{"formula": "Ta6C5", "sg": "C2/m", "xc": "r2SCAN meta-GGA", "cell volume [Å³]": 263.3, "number of atoms in the cell": 22}
{"formula": "WCoAs2", "sg": "P6_3/mmc", "xc": "DFT-LDA", "cell volume [Å³]": 116.0, "number of formula units Z": 2}
{"formula": "Sn2ZnO5", "sg": "Cmcm", "xc": "r2SCAN meta-GGA", "cell volume (Z = 4) [Å³]": 417.9}
{"formula": "Zn9Pt4Zr11", "sg": "Cmmm", "xc": "r2SCAN meta-GGA", "cell volume (Z = 2) [Å³]": 893.8}
{"formula": "ZnAs2 (zinc diarsenide)", "sg": "Pa-3", "xc": "DFT-LDA", "cell volume [Å³]": 223.3, "number of formula units Z": 4}
{"formula": "HfAl2Mn2ON4", "sg": "R-3m", "xc": "r2SCAN meta-GGA", "cell volume (hexagonal axes) [Å³]": 335.4, "number of formula units Z": 3}
{"formula": "NiMg2O3", "sg": "C2/m", "xc": "r2SCAN+U", "cell volume [Å³]": 221.5, "number of atoms in the cell": 24}
{"formula": "Ba2CuS2Br2", "sg": "I4/mmm", "xc": "r2SCAN+rVV10", "cell volume (Z = 2) [Å³]": 378.0, "volume per atom [Å³]": 27.00}
{"formula": "stannite-type SnCdCu2Te4", "xc": "PET-OMat-S (machine-learned potential)", "cell volume [Å³]": 497.1, "number of formula units Z": 2}
{"formula": "SrZn2Sn2", "sg": "P21/m", "xc": "PET-OMat-S (machine-learned potential)", "cell volume (10 atoms) [Å³]": 250.1}
{"formula": "RbSi", "sg": "P3m1", "xc": "vdW-DF-cx", "cell volume (4 atoms) [Å³]": 142.2, "volume per atom [Å³]": 35.54}
{"formula": "Pt2CuB2", "sg": "P-3m1", "xc": "r2SCAN meta-GGA", "cell volume (Z = 1) [Å³]": 60.50}
{"formula": "Rb4CsCl5", "sg": "Immm", "xc": "r2SCAN+D4", "cell volume [Å³]": 742.9, "number of formula units Z": 2}
{"formula": "Al4SrS7", "sg": "C2/c", "xc": "r2SCAN meta-GGA", "cell volume [Å³]": 1171, "number of formula units Z": 4}
{"formula": "Mg4GeSnO8", "sg": "P3m1", "xc": "rigid-ion Morse (force field)", "cell volume [Å³]": 167.1, "number of formula units Z": 1, "volume per atom [Å³]": 11.94}
{"formula": "GaNbO4 (gallium niobate)", "sg": "C2/m", "xc": "SevenNet-l3i5 (machine-learned potential)", "cell volume [Å³]": 312.2, "number of formula units Z": 4}